formula, space group, functional, remark, result, observed
amorphous Si48Al40Ca12 oxynitride with 11% N, -, r²SCAN+rVV10, a learned potential made the glass, density 2.754 g/cm^3; E 104.362 GPa; mean number of nearest neighbours around a cation 4.361; average bond length d_avg 1.837 Å; energy of formation -2.875 eV/atom, -
Hf3CSb, Cmcm, r²SCAN, -, density 12.36 g/cm^3; decomposition energy (negative if stable) -30 meV per atom; atomization energy per atom 6.64 eV/atom; DOS(E_F) 0.40 per eV per atom, -
NiCr2Te4, Fd-3m, r²SCAN, -, density 6.56 g/cm^3, -
YSF, C2/m, HSE06, -, density 3.990 g/cm^3; mean NN distance 2.447 Å; lattice constant a 9.155 Å; lattice constant b 3.930 Å; c lattice constant 6.721 Å; conventional unit cell angle β 105.5 degrees, "YSF (hexagonal β, P63/mmc): density = 3.97 g/cm³ (X-ray density)"
melt-quenched amorphous Sn0.6Al0.4O1.8, -, r²SCAN+rVV10, a learned potential made the glass, density 5.59 g/cm^3, -
CsCaInS3, C2/c, vdW-DF3-opt2, -, density 3.40 g/cm^3; decomposition energy (negative if stable) 142 meV per atom, -
CaIn6Sn5, Immm, r²SCAN, -, density 6.82 g/cm^3, -
Ni9Zn2Ga6Al, P1, r²SCAN, -, density 8.62 g/cm^3; decomposition energy (negative if stable) 21 meV per atom; atomization energy per atom 4.01 eV/atom; DOS(E_F) 0.44 per eV per atom, -
ScIrSi3, I4mm, PBEsol, -, density 6.638 g/cm^3; mean NN distance 2.436 Å; lattice constant a 4.055 Å; c lattice constant 9.780 Å; average of the 17 shortest interatomic distances from the Sc site 3.156 Å, -
a-Fe0.5Co0.31W0.09B0.1, -, r²SCAN, a learned potential made the glass, density 9.315 g/cm^3; mean coordination number 12.375; average bond length d_avg 2.530 Å; energy of formation 0.114 eV/atom, -
CaDy3Mn4Si4, P4mm, r²SCAN, -, density 6.12 g/cm^3; decomposition energy (negative if stable) 18 meV per atom; DOS(E_F) 0.58 per eV per atom, -
amorphous Zr39Hf35Al26 oxide, -, r²SCAN+rVV10, a learned potential made the glass, density 6.555 g/cm^3; E 147.267 GPa; mean number of nearest neighbours around a cation 6.043; average bond length d_avg 2.058 Å; energy of formation -3.576 eV/atom, -
Hf3Te5, R-3m, r²SCAN+rVV10, -, density 8.31 g/cm^3; decomposition energy (negative if stable) 111 meV per atom; atomization energy per atom 4.90 eV/atom; DOS(E_F) 0.25 per eV per atom, -
"melt-quenched amorphous SiAlYOxNy (Si:Al:Y = 52:40:8, O:N = 93:7)", -, a learned potential, -, density 2.767 g/cm^3; number density of atoms 75.641 atoms/nm³; mean cation co-ordination number 4.296, -
In3WO6, R-3, r²SCAN, -, density 5.95 g/cm^3; decomposition energy (negative if stable) 103 meV per atom; atomization energy per atom 4.99 eV/atom, -
Ti2MoAu2, Cmmm, r²SCAN, elastically unstable, density 11.3 g/cm^3, -